r²SCAN+D3(BJ) predicts that Nb5 O2 (space group I4/mmm, #139) has a unit cell volume (Z = 2) of 193.9 Å³.

MACE-MPA-0 (machine-learned potential) predicts that Al1 Co8 Nb1 Ta2 (space group C2/m, #12) has a cell volume (24 atoms) of 297.9 Å³.

r2SCAN meta-GGA predicts that Co1 Ni4 Pt4 (space group I4/mmm, #139) has a unit cell volume (Z = 2) of 234.3 Å³ and a volume per atom of 13.01 Å³.

r2SCAN meta-GGA predicts that Be1 Cu3 S4 (space group I-42m, #121) has a unit cell volume (Z = 2) of 264.0 Å³ and a volume per atom of 16.50 Å³.

EAM (force field) predicts that TiNi2Al3 (space group P-3m1) (remark: doubtful: it relaxed to a cell whose proportions differ from the given one's by over 8%) has a volume of the unit cell of 91.33 Å³ and a number of atoms in the cell of 6.

PET-OMat-S+D3(BJ) (machine-learned potential) gives As1 Bi2 I4 S4 Sb1 (space group Pm, #6) a volume of the unit cell (Z = 1) of 347.1 Å³ and a volume per atom of 28.92 Å³.

r2SCAN meta-GGA gives Ag2 Ba2 Sr1 (space group P4/mbm, #127) a conventional cell volume (10 atoms) of 385.3 Å³.

rev-vdW-DF2 predicts that Al1 I2 Pd5 (space group I4/mmm, #139) has a conventional cell volume (16 atoms) of 324.3 Å³.